Calculated properties

rhombohedral Y3HfRu4 (R-3m) was studied in r2SCAN, where its ΔH_f equals -0.4 eV/atom.
monoclinic ZnNiF4 (C2/c) was studied in r2SCAN+U, where its ΔH_f equals -2.4 eV/atom.
CdAsS2Br (C2/m) was studied in LDA, where its ΔH_f equals -0.6 eV/atom.
Within r2SCAN, tetragonal BaCe2ZnS5 (I4/mcm) is found to have a ΔH_f of -2.1 eV/atom.
rhombohedral Sc2Cu17 (R-3m) was studied in r2SCAN, where its ΔH_f equals -0.1 eV/atom.
Within LDA, tetragonal InGa2 (I4/mmm) is found to have a ΔH_f of 0.1 eV/atom.
ZnAlSbTe (R3m) was studied in HSE06, where its ΔH_f equals -0.4 eV/atom.
tetragonal Zn5Se4S (I-4) was studied in r2SCAN+rVV10, where its ΔH_f equals -0.9 eV/atom.
Within r2SCAN-L, trigonal Cd5HgSe4Te2 (P3m1) is found to have a ΔH_f of -0.5 eV/atom.
rhombohedral TiZn7 (R-3m) was studied in r2SCAN, where its ΔH_f equals -0.1 eV/atom.
Within r2SCAN, Cu2PtSi (Imm2) is found to have a ΔH_f of -0.3 eV/atom.
Within PET-OMat-S (machine-learned potential), tetragonal Cu5Pd (P4/mmm) is found to have a ΔH_f of 0.0 eV/atom.
monoclinic Rb2PaNp2S6 (C2/m) was studied in r2SCAN+rVV10, where its ΔH_f equals -1.9 eV/atom.
Within r2SCAN, Nb6O13 (C2/m) is found to have a ΔH_f of -2.8 eV/atom.
Within r2SCAN, KCu3O4 (C2/m) is found to have a ΔH_f of -0.8 eV/atom.
tetragonal CsRbH2Br4 (I422) was studied in HSE06, where its ΔH_f equals -1.2 eV/atom.
monoclinic CoCd2O3 (Cc) was studied in r2SCAN (remark: not the ground state), where its ΔH_f equals -1.1 eV/atom.
Within r2SCAN+rVV10, Ba2Po3 (P-1) is found to have a ΔH_f of -1.4 eV/atom.
monoclinic B2SiGe3P2 (C2) was studied in MS-PBEl, where its ΔH_f equals -0.1 eV/atom.
Within r2SCAN+rVV10, orthorhombic Sc3InS6 (Fdd2) is found to have a ΔH_f of -1.8 eV/atom.
Within PET-OMat-S (machine-learned potential), trigonal AgGaS2 (P3m1) is found to have a ΔH_f of -0.4 eV/atom. Measurements on AgGaS2 (I-42d) find a formation enthalpy of -302.8 kJ/mol (298 K, EMF).
Within HSE06, MnGa2O4 (Fd-3m) is found to have a ΔH_f of -2.0 eV/atom.
Pd6Ag2P (Fm-3m) was studied in r2SCAN, where its ΔH_f equals -0.3 eV/atom.
orthorhombic Nb2Ni5Al (Pmmm) was studied in PET-OMat-S (machine-learned potential) (remark: doubtful: it relaxed to a cell whose proportions differ from the given one's by over 8%), where its ΔH_f equals -0.2 eV/atom.
blue gold (AuIn2) was studied in HSE06, where its ΔH_f equals -0.3 eV/atom. Experiment gives it a formation enthalpy of -18 kcal/mol (298.15 K).
monoclinic Ba2InUS6 (P21/c) was studied in r2SCAN, where its ΔH_f equals -1.8 eV/atom.
triclinic C13H14N4O4 (P-1) was studied in r2SCAN+rVV10, where its ΔH_f equals -0.2 eV/atom.
Within rVV10, rhombohedral Bi3SbSe2Te4 (R3m) is found to have a ΔH_f of -0.2 eV/atom.
C40 CrSi2 was studied in r2SCAN, where its ΔH_f equals -0.2 eV/atom. In experiments on it, the formation enthalpy is -100.5 kJ/mol (hexagonal, 298 K).
Within r2SCAN+rVV10, C10H4Fe2O7S (P-1) is found to have a ΔH_f of -0.5 eV/atom.
Fr2Li2CoO4 (P-1) was studied in r2SCAN+U, where its ΔH_f equals -1.6 eV/atom.
Within r2SCAN+U, BaMoO4 (P21/c) is found to have a ΔH_f of -2.6 eV/atom. In experiments on BaMoO4 (I41/a), the formation enthalpy is -2.691 eV/atom (298 K).